DFT results

According to PET-MAD-S 1.6 (machine-learned potential), GeIn₂Te₄ in No. 82 has a C11 of 26.22 GPa, a C12 of 13.23 GPa, a C13 of 17.49 GPa, a C33 of 28.48 GPa and a C44 of -6.15 GPa.

At the PBEsol level, TiMoSi in P4/nmm (remark: doubtful: the cell is unstable against strain in DFT) shows a C11 of 193.0 GPa, a C12 of 254.1 GPa, a C13 of 96.88 GPa, a C33 of 385.8 GPa and a C44 of 66.68 GPa.

At the PBEsol level, CdBr₂ in No. 225 (remark: doubtful: the cell is unstable against strain in DFT) shows a C11 of 109.6 GPa, a C12 of 15.43 GPa and a C44 of -16.91 GPa.

According to PET-MAD-S 1.6 (machine-learned potential), LiYF4 in P4/mmm (remark: doubtful: the cell is unstable against strain in DFT) has a C11 of 153.9 GPa, a C12 of 83.13 GPa, a C13 of 26.48 GPa, a C33 of 138.2 GPa and a C44 of -116.8 GPa.